compound & symmetry & system & theory & remark & result \\
\hline
YTiRuO₆ & P2/c & - & a learned potential, harmonic, at constant volume, without any electrons' part, on a structure that the potential relaxed and DFT didn't & - & lattice specific heat C_v at 298 K (harmonic phonons, ML potential) 166.5 J/(mol K) \\
Ni₂Al₂Si & P3m1 & double counting: fixed, bands: pbesol, kelvin: 600 & PBEsol+DMFT at 600 K with a fixed double counting & - & magnetic-ion share of the DMFT DOS at the gap edge where that share is smaller (0 if gapless or if a wide band sets the gap) 0.00 %; electronic heat capacity coefficient by DMFT 2.5 mJ/(mol K²) \\
Y₂FeGa₆ & Fm-3m & - & PBEsol+DMFT & doubtful: differences from other cells or methods may come from unequal k-meshes, smearings or other settings & γ_el 29.637 mJ/(mol K²) \\
WIr₂Zn₂ & Cmmm & - & r²SCAN & - & E_above_hull 61 meV atom⁻¹; cohesive energy of the solid 5.28 eV atom⁻¹; density of states at the Fermi level 0.39 per eV per atom; bare electronic specific heat coefficient γ 4.60 mJ/(mol K²); density 15.61 g/cc; ΔH_f (incl. SOC) -0.235 eV atom⁻¹ \\
YGa6 & P4/nbm & - & r²SCAN & - & E_above_hull 0.0 meV atom⁻¹; cohesive energy of the solid 3.37 eV atom⁻¹; density of states at the Fermi level 0.14 per eV per atom; bare electronic specific heat coefficient γ 2.31 mJ/(mol K²); density 6.37 g/cc \\
CoRuZnGe & F-43m & - & r²SCAN & - & E_above_hull 97 meV atom⁻¹; cohesive energy of the solid 4.19 eV atom⁻¹; density of states at the Fermi level 0.27 per eV per atom; bare electronic specific heat coefficient γ 2.56 mJ/(mol K²); density 9.84 g/cc \\
MoMn₂Al & - & (110) slab, thickness ≈ 8 Å, Ga substituted for the outermost Al & PBEsol+DMFT & - & γ_el 51.88 mJ/(mol K²) \\
ordered Sc₂CSe₀.₅S₀.₅ & P-6m2 & - & r²SCAN & - & E_above_hull 5 meV atom⁻¹; cohesive energy of the solid 6.07 eV atom⁻¹; density of states at the Fermi level 0.04 per eV per atom; bare electronic specific heat coefficient γ 0.40 mJ/(mol K²); density 4.12 g/cc \\
PdCu₄Sb & F-43m & - & r²SCAN & - & E_above_hull 132 meV atom⁻¹; cohesive energy of the solid 3.71 eV atom⁻¹; density of states at the Fermi level 0.37 per eV per atom; bare electronic specific heat coefficient γ 5.22 mJ/(mol K²); density 9.68 g/cc; ΔH_f (incl. SOC) -0.007 eV atom⁻¹ \\
La2Ni4ZnSi3 & P-4m2 & - & r²SCAN & - & E_above_hull 6 meV atom⁻¹; cohesive energy of the solid 4.88 eV atom⁻¹; density of states at the Fermi level 0.55 per eV per atom; bare electronic specific heat coefficient γ 13.0 mJ/(mol K²); density 6.75 g/cc \\
Sr3Pt2Bi3 & Cmcm & - & r²SCAN+rVV10 & - & E_above_hull 20 meV atom⁻¹; cohesive energy of the solid 4.10 eV atom⁻¹; density of states at the Fermi level 0.34 per eV per atom; bare electronic specific heat coefficient γ 6.40 mJ/(mol K²); density 9.42 g/cc; ΔH_f (incl. SOC) -0.843 eV atom⁻¹ \\
AgCuIn2Sn2S8 & Imm2 & - & r²SCAN & - & constant-volume heat capacity at 50 K 95 J/(mol K); constant-volume heat capacity at 100 K 197 J/(mol K); constant-volume heat capacity at 200 K 291 J/(mol K); constant-volume heat capacity at 298 K 321 J/(mol K); constant-volume heat capacity at 600 K 342 J/(mol K); constant-volume heat capacity at 1000 K 346 J/(mol K) \\